GaSc3O (No. 47) | PBEsol (remark: without LO-TO splitting) | top zone-centre optical mode: 530 cm-1
TiMoPd4 (C2/m) | PBEsol | density ρ: 10.81 g cm⁻³ | mean nearest-neighbour distance: 2.722 angstrom | cell parameter a: 4.733 angstrom | unit cell dimension b: 8.255 angstrom | unit-cell parameter c: 4.739 angstrom | β (conventional cell): 109.2 °
ZnAg2Mg2 (No. 12) | r²SCAN | spectral extent of optical hyperbolicity: 0.00 eV | absorptive part ε_2 of the interband dielectric function averaged from 800 to 2500 nm: 16
PtPdCo3Ni (R3m) | r²SCAN | atomic volume: 12.4 Å^3/atom
Np2YK3S6 (No. 12) | r2SCAN+rVV10 | electron effective mass along the b axis: 0.34 mₑ | electron effective mass along a: 0.34 mₑ | conduction-band effective mass normal to the (001) plane: 0.76 mₑ
CrSr3N3 (No. 176) | r²SCAN | E_form: -0.98 eV per atom
Ag2CeS3 (No. 65) | r²SCAN | band center ε_3p − E_VBM of occupied S states: -3.30 eV
AmCsS2 (No. 166) | r2SCAN+rVV10 | EFG V_zz (Cs): -15.9 ×10²¹ V/m² | electric field gradient asymmetry η at the cesium nucleus: 0.00 | magnitude of e²qQ/h at the Cs site: 1.32 MHz | maximum cesium nuclear quadrupole resonance (NQR) frequency: 0.283 MHz | EFG V_zz (S): 1.01 ×10²¹ V/m² | electric field gradient asymmetry η at the sulfur nucleus: 0.00
PdNi3Cs2Te4 (No. 21) | r²SCAN | density ρ: 6.40 g cm⁻³ | formation energy with respect to competing phases: 87 meV per atom | cohesive energy: 3.34 eV per atom | D(E_F): 0.37 per eV per atom
UCrSr2O6 (No. 14) | r2SCAN+U | theoretical bandgap: 2.53 eV
B2 CoTi | r²SCAN (remark: not an altermagnet) | spin polarisation of the current along its most favourable direction: 0.00 % | maximal altermagnetic spin-splitting energy: 0.00 eV | average altermagnetic (AM) splitting of opposite-spin bands: 0.000 eV
a-Ta56Au35Ti9 | r²SCAN (remark: a learned potential made the glass; some cells are partly ordered; this method failed its lab check) | thermal conductivity (electronic + lattice) at room temperature: 4.68 W m⁻¹ K⁻¹ | electron thermal conductivity at room temperature: 4.25 W m⁻¹ K⁻¹ | vibrational contribution to the thermal conductivity at room temperature: 0.43 W m⁻¹ K⁻¹
SnCs3PTe2 (No. 14) | HSE06 | theoretical bandgap: 2.23 eV
Al5Pd4Rh (No. 123) | r²SCAN | d_NN(Rh–Al): 2.60 angstrom | d_NN(Pd–Al): 2.64 angstrom
YKS2 (No. 194) | CHGNet 0.3.0 (machine-learned potential) | elastic stiffness constant C44: 13.66 GPa | ν (Hill average): 0.327 | polycrystalline P-wave velocity: 4.197 km/s | transverse sound velocity v_t of the polycrystalline aggregate: 2.128 km/s | Debye temperature derived from elastic moduli: 238.3 K
AlZn5Mg6 (No. 65) | r²SCAN | d_NN(Mg–Zn): 2.78 angstrom | d_NN(Mg–Al): 2.88 angstrom
Nb4ScTe8 (No. 194) | r2SCAN+rVV10 | mean Sc Bader volume: 11.5 Å3 | mean Nb Bader volume: 16.3 Å3 | mean Te Bader volume: 33.5 Å3
PdScMg2 (No. 216), (110) face, 4.7-Å-thick slab | HSE06 | electron work function: 3.70 eV
Sn6AlBiO16 (No. 12) | r²SCAN | E_form: -1.85 eV per atom
Fe2AgI2Br6 (No. 2) | r2SCAN+U+rVV10 | m_e* along [10−1]: 0.12 mₑ
NiZnSrF6 (No. 163) | r2SCAN+U | valence band edge splitting ΔE_v between spin channels: 0.08 eV | conduction band edge splitting ΔE_c between spin channels: 0.08 eV
Ga3V7H2 (No. 65) | r²SCAN | worst-axis ρ_0λ: 24.4 ×10⁻¹⁶ Ω m²
U2NiO6 (No. 150) | r2SCAN+U | E_form: -2.99 eV per atom
NbVSi (P4/nmm) | r²SCAN | ρλ along the c-axis: 12.70 10⁻¹⁶ Ω m²